{"formula": "hexagonal RuMg2", "sg": "P-62m", "xc": "r²SCAN", "largest atomic moment [μB]": 0.96, "magnetisation [T]": 0.00, "size of the spin polarisation at Fermi level [%]": 0.00, "lead of parallel spins over the best other order [meV per magnetic atom]": -31.7}
{"formula": "Mg7FeSi4O16", "sg": "P-1", "case": "at 300 K", "xc": "r²SCAN+U", "median speed (heat carriers along the best direction) [km/s]": 3.3, "median lifetime (heat carriers along the best direction) [ps]": 6.7}
{"formula": "β-cristobalite-type germanium oxide", "sg": "I-42d", "case": "ε_biax = +3% in the (001) plane", "xc": "r²SCAN", "remark": "doubtful: two programs disagree under PBEsol", "mean distance to the nearest neighbour [Å]": 1.749, "shortest distance from O to its first shell of neighbours [Å]": 1.749, "longest distance from O to its first shell of neighbours [Å]": 1.749}
{"formula": "half-Heusler MnPdSb", "sg": "F-43m", "xc": "r²SCAN", "density [g/cm³]": 7.87, "energy above competing phases [meV/atom]": -70, "cohesive energy [eV/atom]": 3.77, "states at Fermi level [per eV per atom]": 0.30}